Within r2SCAN+rVV10, Ta2PtSe7 (C2/m) is found to have a unit-cell volume (40 atoms) of 895.6 Å³.

Sr3Al2As4 (C2/c) was studied in r2SCAN+rVV10, where its unit-cell volume equals 959.4 Å³ and its number of formula units Z equals 4.